First-principles data

[Meep, on r2SCAN+U] Ruddlesden-Popper Sr₄Fe₃O₁₀: wire-grid extinction ratio (ER) at λ = 248 nm = 3.2 dB, TM transmittance of the wire-grid polarizer at 248 nm = 63 %